First-principles data

Task: estimate the r2SCAN result for the neutral Bi vacancy in half-Heusler YPdBi (simulation box of 24 atoms).
Answer: avg. 1NN radial relaxation around the defect (+ outward, − inward) 0.078 Å and largest displacement of a host atom 0.078 Å

Task: estimate the r2SCAN result for TaW3 (Immm).
Answer: elastic shear modulus 131 GPa and modulus of elasticity in tension 341 GPa

Q: What does r2SCAN give for ZrAuIn (F$\bar{4}$3m) (remark: signs depend on the cell's orientation)?
A: The bare electronic contribution to r$_{41}$ is 3.98 pm/V.

Q: What does r2SCAN give for NbVMo$_{14}$ (Cmmm)?
A: The unscreened free-carrier plasma energy ħω_p is 7.69 eV, the minimum unscreened ħω_p over polarizations is 7.46 eV, the lowest plasmon frequency is 11.17 eV, the localized surface plasmon resonance quality factor −ε$_1$/ε$_2$ at 633 nm is 0.04, the solar absorptance of an opaque sample is 34 % and the T$_{vis}$ of a 10 nm film is 14 %.

Task: estimate the r2SCAN+rVV10 with HSE06 band edges result for an InSb(110)/Ge$_3$N$_4$(10$\bar{1}$0) stack.
Answer: valence-band offset (film minus the substrate) 1.43 eV and conduction-band offset (film minus the substrate) -2.31 eV

Q: What does r2SCAN+rVV10 give for AgC$_2$O$_2$ (P2$_1$/c)?
A: The K/G is 3.63, the longitudinal sound velocity is 3.55 km s⁻¹, the v$_t$ is 1.60 km s⁻¹, the mean acoustic wave velocity is 1.80 km s⁻¹, the Debye temperature is 235 K and the lower limit of lattice thermal conductivity is 0.72 W m-1 K-1.

Q: What does r2SCAN give for Ag$_2$FeSnS$_4$ (Fmm2) (-2% equibiaxial strain in (001))?
A: The net magnetic moment μ is 0.00 Bohr magnetons per atom.

Q: What does r2SCAN give for K$_3$Ge$_3$N$_5$ (P$\bar{1}$)?
A: The κ$_L$ along a at 300 K (BTE, r2SCAN) is 4.06 W m-1 K-1, the BTE-calculated b-direction phonon thermal conductivity κ$_{ph}$ at 300 K in r2SCAN is 3.64 W m-1 K-1, the c-axis phonon thermal conductivity κ$_{ph}$ at T = 300 K (Boltzmann transport equation, r²SCAN meta-GGA) is 4.25 W m-1 K-1, the cutoff MFP giving half of the total lattice thermal conductivity at 300 K by the BTE with the r2SCAN meta-GGA is 50.3 nm, the mean κ$_{lat}$ at 300 K with no phonon–isotope scattering (r2SCAN phonon BTE) is 3.96 W m-1 K-1 and the four-phonon scattering fraction for heat-carrying modes at 300 K from the Boltzmann transport equation with r2SCAN is 7.2 %.